First-principles data

Within r²SCAN+rVV10 shifted to the HSE06 gap, Tl2ScSbTe4 (P2/m) is found to have a theoretical onset above band gap of 1.14 eV, an onset of direct absorption at 10 per μm of 1.79 eV, a direct absorption at 589 nm of 40 per μm and an efficiency of an ideal solar cell 0.5 μm thick by direct absorption of 4.2 %.